Q: What does DFT-PBEsol give for MnPtNi2 in P4/mmm (remark: doubtful)?
A: The mean Fermi speed is 2.544 10⁵ m/s.

Q: What does HSE06 + SOC give for PbBa in Cmcm?
A: The σ_cc/τ at zero doping and T = 300 K is 140 ×10¹⁸ per Ω m s, the σ_cc/τ at zero doping and T = 600 K is 140 ×10¹⁸ per Ω m s and the σ_cc/τ at zero doping and T = 900 K is 140 ×10¹⁸ per Ω m s.

Task: estimate the r²SCAN + SOC result for holes in C2H8NNaO6P2 in P-1.
Answer: Seebeck coefficient at 600 K and a carrier concentration of 1e+18 cm⁻³ 723 μV K⁻¹, Seebeck coefficient at 600 K and a carrier concentration of 1e+19 cm⁻³ 525 μV K⁻¹, Seebeck coefficient at 600 K and a carrier concentration of 1e+20 cm⁻³ 327 μV K⁻¹ and Seebeck coefficient at 600 K and a carrier concentration of 1e+21 cm⁻³ 135 μV K⁻¹

Task: estimate the DFT-r2SCAN result for the 193Ir Mössbauer spectrum of CaIr2GaGe in P4/nmm.
Answer: average Mössbauer isomer shift (IS) referenced to iridium metal 0.30 mm/s

Q: What does SevenNet-l3i5 (machine-learned potential) give for InZnCoZr in F4̄3m?
A: The E_f is -0.2 eV/atom.

Q: What does DFT-r2SCAN give for Hf₇ZnY₈N₁₆(101̄7) in R3̄m?
A: The surface energy γ is 1.6 J/m^2.

Q: What does DFT-r2SCAN give for Al₂Ba₃N₄ in Pnna?
A: The r.m.s. amplitude of vibration of barium parallel to the a axis at 298 K is 0.097 Å, the square root of the b-axis mean-square displacement of Ba at 298 K is 0.106 Å, the square root of the c-axis mean-square displacement (MSD) of Ba at 298 K is 0.098 Å, the r.m.s. amplitude of vibration of aluminum parallel to the a axis at 298 K is 0.079 Å, the square root of the b-axis mean-square displacement of Al at 298 K is 0.071 Å and the square root of the c-axis mean-square displacement (MSD) of Al at 298 K is 0.079 Å.

Task: estimate the DFT-r2SCAN result for cubic Laves phase Ru₂Th.
Answer: closest Ru–Ru contact distance 2.70 Å and minimum thorium–ruthenium bond distance d_min 3.17 Å

Task: estimate the DFT-r2SCAN result for IrPt2Ge4 in C2/m.
Answer: average Bader charge of Ir -0.73 e, average Bader charge of Pt -0.74 e and average Bader charge of Ge 0.55 e

Q: What does r²SCAN+rVV10 give for ZrSeS in P2₁/m (evaluated at temperature T = 600 K)?
A: The lattice contribution to the thermal conductivity parallel to a is 4.9 W m-1 K-1, the LTC along the b-axis is 5.3 W m-1 K-1 and the κ_L along c is 1.1 W m-1 K-1.

Task: estimate the DFT-r2SCAN result for Cs2AlU3O12 in R-3m.
Answer: real part of the dielectric function at 633 nm 3.8 and optical dielectric constant (imaginary part, 633 nm) 0.39

Q: What does DFT-r2SCAN give for ZnIr₂Sc₃ in P4/mmm?
A: The cell volume per atom is 17 Å3/atom.